Compound; Space group; Method; Vibrational entropy (50 K) [J/(mol K)]; Vibrational entropy (100 K) [J/(mol K)]; Vibrational entropy (200 K) [J/(mol K)]; Vibrational entropy (298 K) [J/(mol K)]; Vibrational entropy (600 K) [J/(mol K)]; Vibrational entropy (1000 K) [J/(mol K)]
SrGe2P2; No. 166; r2SCAN+rVV10; 15.5; 53.5; 118.0; 163.0; 247.0; 310.0